At the vdW-DF3-opt2 level, HgSO4 in Pmn2_1 shows a volume of the conventional unit cell (12 atoms) of 155.0 Å³ and a volume per atom of 12.92 Å³. According to r2SCAN+rVV10, MgTi4N5 in Immm has a unit-cell volume of 189.4 Å³ and a number of formula units Z of 2. According to MACE-MPA-0 (machine-learned potential), In4AlGa3O12 in R3 has a unit-cell volume (hexagonal axes) of 682.2 Å³, a number of formula units Z of 3 and a volume per atom of 11.37 Å³. At the r2SCAN level, MgCd2ZnSe4 in P3m1 shows a unit cell volume of 213.4 Å³, a number of formula units Z of 1 and a volume per atom of 26.67 Å³. According to PBEsol, SrAl2HfO6 in R32 has a unit cell volume (hexagonal axes) of 302.6 Å³ and a number of formula units Z of 3. At the r2SCAN level, La2PtAu in Amm2 shows a unit cell volume (Z = 2) of 211.7 Å³. At the GFN1-xTB (tight binding) level, Sn2Si3 in R3m shows a unit cell volume (hexagonal axes) of 785.6 Å³ and a number of formula units Z of 6. According to LAK, YSc4N5 in Immm has a volume of the conventional unit cell (Z = 2) of 247.8 Å³. According to PET-OMATPES (a learned potential that was trained on r2SCAN), at its own relaxed structure and not DFT's, B2 TiOs in Pm-3m has a unit cell volume (Z = 1) of 29.36 Å³ and a volume per atom of 14.68 Å³. According to MACE-MPA-0 (machine-learned potential), InTaSe4 in Cmmm has a unit-cell volume (12 atoms) of 317.4 Å³. At the HSE06 level, Zr2Al3 in P4/m shows a volume of the conventional unit cell (10 atoms) of 185.3 Å³. At the r2SCAN level, HfSnO4 in Cmmm shows a unit-cell volume (12 atoms) of 148.2 Å³. According to r2SCAN, In3W2O10 in I222 has a unit cell volume (60 atoms) of 778.2 Å³. At the r2SCAN level, La4Fe4Si3Ge5 in Cm shows a cell volume V of 597.7 Å³, a number of formula units Z of 2 and a volume per atom of 18.68 Å³. According to SevenNet-l3i5 (machine-learned potential), La2RuBiO6 in Fm-3m has a unit-cell volume (Z = 4) of 600.5 Å³. According to r2SCAN, Ti2Ga2N in P-3m1 has a volume of the unit cell of 209.2 Å³ and a number of formula units Z of 3.